FePd₄Ni₇ (No. 10) | EAM (force field) | unit cell volume (12 atoms): 149.8 Å³
Ti₃VMo₄Pd₄ (No. 38) | r²SCAN | volume of the conventional unit cell: 365.9 Å³ | number of formula units Z: 2
IrCu2Al6 (P2/m) | GGA-PBEsol | volume of the unit cell: 146.7 Å³ | number of formula units Z: 1
Zr₄CuO₂ (No. 63) | r²SCAN | volume of the unit cell (28 atoms): 424.5 Å³
Mg3PtAl3Ge2 (P-62m) | r²SCAN | cell volume (Z = 1): 156.9 Å³
PbMg2SeTe2 (Cm) | GGA-PBEsol | volume of the conventional unit cell (24 atoms): 801.6 Å³
Cu₄Al₂₀TeS₃₁ (No. 160) | r2SCAN+rVV10 | conventional cell volume (hexagonal axes): 2977 Å³ | number of formula units Z: 3
MnCoPdNi (No. 25) | r²SCAN | unit cell volume (4 atoms): 51.50 Å³
LaAlS3 (R-3c) | GGA-PBEsol | conventional cell volume (hexagonal axes): 598.4 Å³ | number of formula units Z: 6 | volume per atom: 19.95 Å³
Au₆IBr₃ (No. 63) | r²SCAN | cell volume V: 1160 Å³ | number of formula units Z: 4
YFeSi (P4/nmm) | r²SCAN | conventional cell volume: 110.9 Å³ | number of formula units Z: 2
CdHgSe2 (R3m) | RPBE | unit cell volume (hexagonal axes): 379.8 Å³ | number of formula units Z: 3
Mg3Mo6As2Se6 (R-3) | r²SCAN | unit-cell volume (hexagonal axes): 1032 Å³ | number of formula units Z: 3 | volume per atom: 20.23 Å³
Al₃PBiSb (No. 156) | PET-OMAD-S (machine-learned potential) | unit cell volume (Z = 2): 321.4 Å³
As (No. 164) | r2SCAN+D3(BJ) | unit cell volume: 49.87 Å³ | number of atoms in the cell: 2
CdZn₄SSe₄ (No. 44) | PBEsol+D3 | volume of the conventional unit cell (20 atoms): 452.5 Å³ | volume per atom: 22.62 Å³
In₃Bi₂ (No. 164) | rev-vdW-DF2 | unit cell volume (5 atoms): 163.8 Å³ | volume per atom: 32.75 Å³
La₁₂ScSn₃ (No. 123) | r²SCAN | volume of the unit cell: 523.0 Å³ | number of atoms in the cell: 16
Mo₅CoPd₃Pt (No. 25) | GGA-PBEsol | volume of the conventional unit cell (10 atoms): 143.4 Å³
KAuF₄ (No. 140) | SevenNet-l3i5 (machine-learned potential) | unit cell volume: 441.9 Å³ | number of formula units Z: 4
V₂TaNbC₄ (No. 47) | GGA-PBEsol | conventional cell volume: 80.07 Å³ | number of formula units Z: 1 | volume per atom: 10.01 Å³
Sr₃Hg₃Sb₄ (No. 10) | r²SCAN | conventional cell volume: 676.2 Å³ | number of atoms in the cell: 20
NaAg₄I₅ (No. 12) | PET-MAD-S 1.6 (machine-learned potential) | unit cell volume (20 atoms): 596.3 Å³
La6CuSe5 (C2/m) | PET-OMat-S (machine-learned potential) | unit-cell volume (24 atoms): 681.9 Å³
Sr₅Nb₄O₁₅ (No. 164) | r²SCAN | cell volume (Z = 1): 320.4 Å³ | volume per atom: 13.35 Å³
ThBi₃N (No. 11) | r2SCAN+rVV10 | unit cell volume: 574.4 Å³ | number of atoms in the cell: 20
LiLa₂IrO₆ (No. 14) | r²SCAN | volume of the conventional unit cell: 246.2 Å³ | number of formula units Z: 2
MnPt (No. 123) | revTPSS | unit-cell volume: 28.26 Å³ | number of formula units Z: 1
AuCuSnBi (P3m1) | GGA-PBEsol | volume of the conventional unit cell: 86.96 Å³ | number of atoms in the cell: 4
calcite-type AlBO₃ | r2SCAN+rVV10 | cell volume V (hexagonal axes): 236.1 Å³ | number of formula units Z: 6 | volume per atom: 7.870 Å³
RbSnBi (No. 186) | N12 | volume of the unit cell: 248.3 Å³ | number of formula units Z: 2
Na2GaAlO4 (Pc) | GGA-PBEsol | unit-cell volume (16 atoms): 205.0 Å³